Computed values

formula & symmetry & system & theory & remark & result \\
\hline
ordered La2Sn0.5Ge0.5 & P2_1/m & - & r2SCAN & - & DOS at EF with SOC 0.78 per eV per atom \\
CuAl2CrTi2S8 & Cm & - & r²SCAN+U and HSE06 & - & frequency ω of the strongest infrared-active mode 292 cm^-1; maximum IR mode intensity 846 km/mol; total IR intensity 6581 km/mol; highest infrared-active longitudinal optical mode frequency 456 cm^-1 \\
Ge18Sb26Se56 glass & - & - & r²SCAN+rVV10 & a learned potential made the glass; this method failed its lab check; its conductivities tend to be low & κAF at 600 K 0.158 W/m-K \\
YMg5Pd6 & P2/m & - & r2SCAN & - & CIELAB lightness L* 83; colour parameter a* -1; CIE b* 12; CIELAB chroma 12 \\
HfZr2Ir2PdAl3 & Amm2 & - & r2SCAN & - & N(EF) 0.42 per eV per atom \\
TiMn & Pm-3m & - & PBEsol+DMFT at 600 K with a fixed double counting, paramagnetic & - & paramagnetic DMFT band gap 0.0 eV; ratio of the DMFT effective mass to the band mass 1.55; Sommerfeld parameter γ per f.u. in dynamical mean-field theory (DMFT) 10.9 mJ/(mol K²); largest equal-time local moment along one axis in DMFT 2.06 μB; largest long-lived local moment of the paramagnet along a single axis from dynamical mean-field theory 0.65 μB \\
Cu5Au5In2 & C2/m & - & r2SCAN & - & N_3d(EF) of Cu in states/(eV·Cu atom) 0.10; N_5d(EF) of Au in states/(eV·Au atom) 0.079; N_5s(EF) of In in states/(eV·In atom) 0.10; N_5p(EF) of In in states/(eV·In atom) 0.42 \\
Ba2H2Se & P-3m1 & at T = 300 K & r²SCAN+rVV10 & - & intragranular κ_lat along the a axis (grain size 100 nm) 5.3 W/m-K; intragrain lattice thermal conductivity along b for a grain size of 100 nm 5.3 W/m-K; single-grain lattice thermal conductivity κl (c axis, 100 nm grain) 4.6 W/m-K \\
Sr2Cu2Al & C2/c & - & r2SCAN & - & magnitude of the Cu quadrupole coupling constant 24.8 MHz; frequency of the uppermost Cu NQR line 12.5 MHz; principal EFG component Vzz at the Al site -1.16 ×10²¹ V/m²; asymmetry parameter of the electric field gradient at Al 0.44; magnitude of the Al quadrupole coupling constant 4.10 MHz; frequency of the uppermost Al NQR line 1.19 MHz \\
ZrGeTe4 & Cmc2_1 & missing Te atom, 4a site, fractional coordinates 0, 0.48, 0.47, growth limit where the defect forms most readily & r²SCAN+rVV10 with HSE06 band edges & further charges may be stable & E_form (EF at midgap) 0.48 eV \\
Na3LiMn2O6 & C2/m & - & r²SCAN+U & - & B/G 1.40; longitudinal wave speed cL 7.66 km/s; vt 4.63 km/s; mean acoustic wave velocity 5.12 km/s; Debye temperature θD 714 K; minimum lattice thermal conductivity 2.1 W/m-K \\
CaNi2As2 & I4/mmm & - & r2SCAN & - & shear elastic modulus 45.5 GPa; E 117 GPa; negative ratio of transverse to axial strain 0.29; density 6.25 g/cm³; incompressibility K 93.7 GPa; universal elastic anisotropy (AU) 0.62 \\
Sc2GaTe & Cmcm & - & r2SCAN & - & intraband plasma frequency 2.57 eV; RMS Fermi velocity 2.91 ×10⁵ m/s; ρ·λ 23.3 ×10⁻¹⁶ Ω m²; minimum plasma frequency 1.72 eV; largest intraband plasma frequency 3.41 eV; resistivity × MFP along the best axis 13.6 ×10⁻¹⁶ Ω m² \\
Mg2NbRh4In & P4/mmm & - & r2SCAN & - & absorption cross section per unit volume of a small sphere in water from 400 to 700 nm 11 μm²/μm³; absorption cross section per unit volume of a small sphere in water from 700 to 1350 nm 4.6 μm²/μm³ \\
Si0.6Mg0.4O1.6 glass & - & - & HSE06 & a learned potential made the glass & theoretical band gap including tail states 5.64 eV \\
AgP2O6 & Cmcm & - & r2SCAN & - & mh* (∥ b) 0.90 mₑ; hole mass along the a-axis 2.5 mₑ \\
CaAuZn2Si & I4mm & uniaxial ε_[100] = -3.6%, ε⊥ = 0 & HSE06 & - & theoretical Eg 0.0 eV \\
MgSbAsO6 & P-31c & at T = 600 K & r2SCAN & - & median phonon mean free path for heat conduction 17 nm; median speed of heat-carrying phonons 3.7 km/s; median phonon scattering time for heat-carrying modes 4.6 ps \\
ScNb2Ga2 & P4/mbm & - & r2SCAN & - & bulk elastic modulus 140 GPa \\
Mg3MnO4 & Pmmm & +1.6% (010) biaxial strain, out-of-plane dimension fixed & PET-OMat-S (machine-learned potential) & - & energy difference ΔE with respect to the unstrained lattice 5.223 meV/atom; mean biaxial stress (tension positive) 4.904 GPa \\
YbPdF4 & I4/mcm & - & r2SCAN & - & energy above hull (E_hull) 132 meV/atom; cohesive energy per atom 4.58 eV atom⁻¹; density 7.21 g/cm³; formation energy E_f calculated with spin–orbit coupling (SOC) -2.985 eV atom⁻¹ \\
Ca2Al2S2Se3 & P-3m1 & - & LDA & - & bulk elastic modulus 39 GPa \\
CaIn2F8 & C2/m & electron transport & HSE06 + spin-orbit coupling & - & peak relaxation-time-normalized power factor at 300 K 3.2 ×10¹⁰ W/(m K² s); peak relaxation-time-normalized power factor at 600 K 8.8 ×10¹⁰ W/(m K² s); peak relaxation-time-normalized power factor at 900 K 16 ×10¹⁰ W/(m K² s) \\
YNiC2 & Amm2 & - & r2SCAN & - & superconducting critical temperature Tc at μ* = 0.10 3.4 K; superconducting critical temperature Tc at μ* = 0.16 1.2 K \\